Computed values

Ca₂TaMoO₆ in C2/m was studied in r2SCAN+U, where its Curie Weiss temperature equals -115 K.

Within r2SCAN, CaLa₂NbO₆ in R3̄ is found to have a Curie Weiss temperature of 4.6 K.

Within r2SCAN+U+rVV10, CuOsBr₆ in C2/m is found to have a Curie Weiss temperature of -143 K.

RbCr(C₂O₄)₂·2H₂O in C2/m was studied in r2SCAN+U, where its Curie Weiss temperature equals -0.58 K.

Within r2SCAN+U, Ca₆MnO₈ in Fm3̄m is found to have a Curie Weiss temperature of -4.3 K.

Within r2SCAN, Ba₃AgSi₂O₈ in C2/m is found to have a Curie Weiss temperature of -39 K.

Na₂CuP₂O₇ in C2/c was studied in r2SCAN+U, where its Curie Weiss temperature equals -8.9 K.

Sc₅Ga in Cmmm was studied in r2SCAN, where its Curie Weiss temperature equals 110 K.

Ti6Pd5Sb in Cmmm was studied in r2SCAN, where its Curie Weiss temperature equals 280 K and its magnon bandwidth equals 517 meV.

La₂YCo₂ in C2/c was studied in r2SCAN, where its Curie Weiss temperature equals 189 K.

Sc₃CrO₆ in R3̄ was studied in r2SCAN+U, where its Curie Weiss temperature equals 0.052 K.

(NH4)2Ni(H2P2O7)2·2H2O in P-1 was studied in r2SCAN+U+rVV10, where its Curie Weiss temperature equals -0.25 K.